DFT results

With DFT-LDA, we obtain for Fe$_4$Li$_4$S$_4$SeTe$_3$ (P3m1, No. 156) a conventional cell volume of 290.2 Å³ and a number of formula units Z of 1.
With HSE06 hybrid DFT, we obtain for AlAsGaN (Cc, No. 9) a unit-cell volume (Z = 4) of 252.5 Å³.
Calculations on ZrGe2 (Cmcm) with r2SCAN meta-GGA yield a conventional cell volume (12 atoms) of 219.0 Å³ and a volume per atom of 18.25 Å³.
With r2SCAN meta-GGA, we obtain for Au$_9$In$_7$Th$_8$ (F-43m, No. 216) a volume of the unit cell of 2603 Å³ and a number of formula units Z of 4.
Calculations on InNaTe$_2$ (R-3m, No. 166) with r2SCAN+rVV10 yield a conventional cell volume (hexagonal axes) of 356.6 Å³, a number of formula units Z of 3 and a volume per atom of 29.72 Å³.
With DFT (PBE), we obtain for Li$_4$Nb$_3$Ti (Im-3m, No. 229) a conventional cell volume (16 atoms) of 246.3 Å³.
With PET-OMAD-S (machine-learned potential), we obtain for Ag$_2$MgSe$_3$SiTe (Cc, No. 9) a conventional cell volume of 841.6 Å³ and a number of atoms in the cell of 32.
With r2SCAN meta-GGA, we obtain for magnesium scandium sulfide (C2/m, No. 12) a volume of the unit cell of 286.7 Å³ and a number of atoms in the cell of 14.
With DFT-LDA, we obtain for silicon ditelluride (I4/mcm, No. 140) a volume of the conventional unit cell (12 atoms) of 306.3 Å³.
With AM05, we obtain for Ba$_2$BiInS$_5$ (Cmc2$_1$, No. 36) a unit cell volume (36 atoms) of 971.6 Å³.
Calculations on Cu$_2$HfSc$_3$ (P4/mmm, No. 123) with PET-OMat-S (machine-learned potential) yield a unit-cell volume (6 atoms) of 114.9 Å³ and a volume per atom of 19.15 Å³.
With r2SCAN+D3(BJ), we obtain for lanthanum dititanate (P2$_1$, No. 4) a volume of the conventional unit cell (44 atoms) of 553.8 Å³ and a volume per atom of 12.59 Å³.
Calculations on bct silicon (I4/mmm, No. 139) with DFT-LDA yield a cell volume V of 166.9 Å³, a number of atoms in the cell of 8 and a volume per atom of 20.86 Å³.
With SevenNet-l3i5 (machine-learned potential), we obtain for Au$_4$PtY (F-43m, No. 216) a volume of the conventional unit cell of 472.5 Å³, a number of atoms in the cell of 24 and a volume per atom of 19.69 Å³.
With rigid-ion Morse (force field), we obtain for ZrTiGe2O8 (Immm) a volume of the unit cell of 252.8 Å³ and a number of formula units Z of 2.
With vdW-DF3-opt2, we obtain for BeO$_2$Zn (Pna2$_1$, No. 33) a unit cell volume of 145.9 Å³ and a number of formula units Z of 4.
With r2SCAN+rVV10, we obtain for NdAlBi2 (P-1) a cell volume of 897.6 Å³ and a number of atoms in the cell of 32.
With r2SCAN+U, we obtain for Ba$_2$ClCrO$_3$ (P4/nmm, No. 129) a unit cell volume of 247.8 Å³ and a number of atoms in the cell of 14.
With DFT (PBEsol), we obtain for FePtNi2 (P2/m) a unit cell volume (Z = 1) of 48.02 Å³.
With r2SCAN meta-GGA, we obtain for ZnAl2SiN4 (Pmc21) a volume of the unit cell of 330.6 Å³, a number of atoms in the cell of 32 and a volume per atom of 10.33 Å³.
With optB88-vdW, we obtain for rucklidgeite (PbBi2Te4) (R-3m) a unit cell volume (hexagonal axes) of 773.5 Å³ and a number of formula units Z of 3.
Calculations on Li2SnGeSe2S2 (Cm) with r2SCAN meta-GGA yield a volume of the conventional unit cell of 371.3 Å³ and a number of formula units Z of 2.
Calculations on SrNiSeO6 (P312) with DFT-LDA yield a unit cell volume of 106.2 Å³ and a number of atoms in the cell of 9.
With HSE06 hybrid DFT, we obtain for CSi$_6$Sn (P-42m, No. 111) a volume of the unit cell of 148.3 Å³, a number of formula units Z of 1 and a volume per atom of 18.53 Å³.
Calculations on VReS4 (P-6m2) with DFT-LDA yield a unit-cell volume (6 atoms) of 94.09 Å³.
Calculations on B$_3$Ga$_2$ (C2/m, No. 12) with r2SCAN meta-GGA yield a unit cell volume of 1880 Å³, a number of atoms in the cell of 160 and a volume per atom of 11.75 Å³.
Calculations on CrN$_2$Nb (P4/mmm, No. 123) with DFT (PBEsol) yield a volume of the unit cell of 38.64 Å³, a number of atoms in the cell of 4 and a volume per atom of 9.659 Å³.
Calculations on SSb$_8$Se$_5$Te$_6$ (Cm, No. 8) with rev-vdW-DF2 yield a conventional cell volume of 1180 Å³ and a number of formula units Z of 2.
Calculations on lithium bismuthate (R-3c, No. 167) with DFT (PBE) yield a cell volume V (hexagonal axes) of 372.9 Å³, a number of atoms in the cell of 30 and a volume per atom of 12.43 Å³.
With r2SCAN meta-GGA, we obtain for BW$_4$ (Imm2, No. 44) a unit-cell volume of 415.5 Å³, a number of atoms in the cell of 30 and a volume per atom of 13.85 Å³.
Calculations on BrCs$_2$I$_3$Sn (I4mm, No. 107) with DFT-LDA yield a volume of the unit cell of 661.5 Å³ and a number of atoms in the cell of 14.
With SG4, we obtain for AlGa$_3$N$_4$ (R3m, No. 160) a unit cell volume (hexagonal axes, 24 atoms) of 266.1 Å³ and a volume per atom of 11.09 Å³.